## Sc₃YO₆ (space group Ia3̄), F-for-O substitution (F_O), in the growth regime where the defect forms most readily
r²SCAN with HSE06 band edges results
remark: further charges may be stable
formation energy (EF = Eg/2): -1.35 eV

## Cu₂FeSc₈ (space group C2/m)
MACE-MPA-0 (machine-learned potential) results
heat of formation: -0.15 eV per atom

## Ir₃VLa₂P₄ (space group P4̄m2)
DFT (r2SCAN) results
remark: metallic, and in good metals electrons carry most of the heat
Pugh ratio (K/G): 2.05
longitudinal sound velocity vL: 5.15 km s⁻¹
vt: 2.80 km s⁻¹
average speed of sound: 3.12 km s⁻¹
θD: 359 K
minimum phonon thermal conductivity: 0.89 W/(m K)

## CaSrRb₂Cl₆ (space group P2₁/c)
r²SCAN+rVV10 results
absolute value of eQV_zz/h at the strontium nucleus: 4.01 MHz
highest pure quadrupole resonance frequency of strontium: 0.645 MHz
EFG Vzz (Ca): 0.28 ×10²¹ V/m²
(Vxx − Vyy)/Vzz at the Ca site: 0.55
absolute value of eQV_zz/h at the calcium nucleus: 0.276 MHz
highest pure quadrupole resonance frequency of calcium: 0.057 MHz

## Ga₄Pb₄GeS₁₂ (space group P4̄2₁c)
DFT (r2SCAN) results
cohesion energy: 3.67 eV per atom

## InNaRb₂I₄ (space group P2/m), under biaxial strain of +1.5% in the (100) plane
DFT (r2SCAN) results
calculated electronic band gap: 3.10 eV

## Rb(UO₂)₂(C₂O₄)₂(OH)·2H₂O (space group P2₁/m)
hybrid DFT (HSE06) results
calculated electronic band gap: 4.43 eV

## Zr6Ge2N (space group P-31m)
DFT-PBEsol results
D(E) averaged from about 0.4 eV below to about 0.4 eV above EF: 0.848 states/eV per atom

## Sn₅CdLa₈ (space group I4̄)
r²SCAN+rVV10 results
atomic volume: 33.4 Å3/atom

## D019 PtCo₃, (0001) face, terminated by PtCo3 over PtCo3
DFT (r2SCAN) results
m_loc of the uppermost Co sites: 2.11 Bohr magnetons
m_loc of the uppermost Pt sites: 0.38 Bohr magnetons

## InY₃S₆ (space group Pnnm)
r²SCAN shifted to the HSE06 gap results
calculated absorption onset relative to the band gap: 0.60 eV
lowest photon energy with direct absorption coefficient α_dir ≥ 10 μm⁻¹: 3.42 eV
α_dir(589 nm): 0.17 per μm
maximum theoretical PV efficiency for a 0.5-micrometer-thick absorber (direct absorption only): 12.2 %

## PbEuI4 (space group P2/m)
r²SCAN+rVV10 results
mh* (∥ b): 10 m₀